- rhombohedral HfLi8O6 (space group R-3): GGA-PBEsol unit cell volume (hexagonal axes) 393.2 Å³, number of formula units Z 3
- rhombohedral SnSc2Se (space group R-3m): optB88-vdW (remark: doubtful: it relaxed to a cell whose proportions differ from the given one's by over 8%) unit cell volume (hexagonal axes) 278.1 Å³, number of atoms in the cell 12, volume per atom 23.18 Å³
- BaAl2SnO6 (space group P4/mmm): AM05 cell volume V (10 atoms) 108.1 Å³
- rhombohedral Al8Fe9Sc2 (space group R-3m): r²SCAN conventional cell volume (hexagonal axes, 57 atoms) 799.1 Å³, volume per atom 14.02 Å³
- monoclinic PdNi2Fe2As4 (space group P21/m): r²SCAN+rVV10 volume of the unit cell 258.3 Å³, number of formula units Z 2
- orthorhombic Pt3KCsSe4 (space group Cmme): r²SCAN+rVV10 cell volume V 969.1 Å³, number of atoms in the cell 36
- bcc Fe: LAK unit cell volume (2 atoms) 25.30 Å³, volume per atom 12.65 Å³
- Zr2CS MAX phase (space group P63/mmc): r²SCAN unit-cell volume 124.1 Å³, number of formula units Z 2, volume per atom 15.51 Å³
- trigonal AlIn2As3 (space group P3m1): DFT-LDA unit cell volume (Z = 1) 153.0 Å³, volume per atom 25.51 Å³
- Sc4TiNi5 (space group P4/mmm): r²SCAN unit-cell volume 151.5 Å³, number of atoms in the cell 10
- monoclinic Ti3Si5Ge (space group C2): CHGNet 0.3.0 (machine-learned potential) unit-cell volume 261.6 Å³, number of formula units Z 2
- trigonal MgS (space group P3m1): r²SCAN unit-cell volume (Z = 8) 363.0 Å³